dicalcium hexaborate (Ca2B6O11) [P2_1/c]; r2SCAN; shear modulus of elasticity: 63.8 GPa; Young modulus: 157 GPa; Poisson ratio: 0.23; calculated density: 2.89 g/cm3; hydrostatic bulk modulus: 90.8 GPa; universal anisotropy index (5G_V/GR + KV/KR − 6): 1.0
Li8PtO6 [R-3]; r2SCAN; shear modulus of elasticity: 67.9 GPa; Young modulus: 168 GPa; Poisson ratio: 0.24; calculated density: 4.59 g/cm3; hydrostatic bulk modulus: 108 GPa; universal anisotropy index (5G_V/GR + KV/KR − 6): 0.25